La₃Ag₂NiGa₂Sn [Ima2]
functional: MACE-MPA-0 (machine-learned potential)
unit cell volume (36 atoms): 845.0 Å³
volume per atom: 23.47 Å³

CoNiTi₂O₆ [R3]
functional: MACE-MPA-0 (machine-learned potential)
cell volume (hexagonal axes, Z = 3): 316.7 Å³
volume per atom: 10.56 Å³